Simulation summary

r2SCAN+U gives K4UTa3O12 [Im-3m] a calculated band gap with spin-orbit coupling of 1.99 eV. r²SCAN predicts that intermetallic La₂Au₄Zn₅ [Fmmm] has a calculated band gap with spin-orbit coupling of 0.00 eV. r²SCAN gives Ca2Pt4Ge3Bi [P-4m2] a calculated band gap with spin-orbit coupling of 0.00 eV. r²SCAN predicts that Ta₅V₅Ge₆ (tantalum vanadium germanide) [Amm2] has a calculated band gap with spin-orbit coupling of 0.00 eV.